First-principles data

compound, symmetry, method, remark, net magnetization [Bohr magnetons per atom]
BaAgO₂, "P4/mmm, No. 123", r2SCAN, the magnetic order is undecided, 0.0
MoAg₂, "Immm, No. 71", BLYP, -, 0.2